RbLi2SbBr6 (R-3) was studied in vdW-DF-cx, where its volume of the conventional unit cell (hexagonal axes, Z = 3) equals 968.4 Å³ and its volume per atom equals 32.28 Å³.

Within PBEsol, Al8Ni4CoTi (P2/m, no. 10) is found to have a unit cell volume of 188.9 Å³ and a number of formula units Z of 1.

Ga2Nb4C (F-43m, no. 216) was studied in r2SCAN, where its unit-cell volume equals 1697 Å³, its number of formula units Z equals 16 and its volume per atom equals 15.15 Å³.

SBr4 (sulfur tetrabromide) (Pmmn, no. 59) was studied in r2SCAN+rVV10, where its volume of the conventional unit cell (10 atoms) equals 309.1 Å³ and its volume per atom equals 30.91 Å³.

Within r2SCAN, Pd8B (Fm-3m) is found to have a volume of the unit cell (36 atoms) of 515.2 Å³ and a volume per atom of 14.31 Å³.

Tl2SiS3 (P-1) was studied in optB86b-vdW, where its cell volume V equals 313.1 Å³ and its number of atoms in the cell equals 12.

Within r2SCAN+rVV10, NpAc2K3Te6 (C2/m, no. 12) is found to have a volume of the unit cell of 947.8 Å³, a number of formula units Z of 2 and a volume per atom of 39.49 Å³.

Ti5Ca2O12 (P-1, no. 2) was studied in r2SCAN, where its volume of the unit cell equals 209.6 Å³ and its number of formula units Z equals 1.

K8Se3S (Pm-3m, no. 221) was studied in PET-OMat-S+D3(BJ) (machine-learned potential), where its conventional cell volume equals 429.6 Å³ and its number of formula units Z equals 1.

Within r2SCAN, Fe2Pd5Al (Pbam) is found to have a unit cell volume (16 atoms) of 227.2 Å³.

Ca3NBi (P63/mmc, no. 194) was studied in MACE-MPA-0 (machine-learned potential), where its unit-cell volume equals 255.9 Å³ and its number of formula units Z equals 2.

Within WC, Tl3AsSe3 (thallium arsenic selenide) (R3m, no. 160) is found to have a unit cell volume (hexagonal axes, 21 atoms) of 578.8 Å³.

Within HSE06+D3, GaLaSe2 (Pm, no. 6) is found to have a cell volume V of 93.64 Å³, a number of atoms in the cell of 4 and a volume per atom of 23.41 Å³.

SnCr2O5 (C2/c, no. 15) was studied in r2SCAN+U+rVV10, where its cell volume V equals 1677 Å³, its number of formula units Z equals 20 and its volume per atom equals 10.48 Å³.

Within Stillinger-Weber (force field), CdHgTe2 (P-4m2, no. 115) is found to have a volume of the conventional unit cell of 135.4 Å³ and a number of formula units Z of 1.

CuZrH3 (Cmcm, no. 63) was studied in r2SCAN, where its unit cell volume equals 163.0 Å³ and its number of formula units Z equals 4.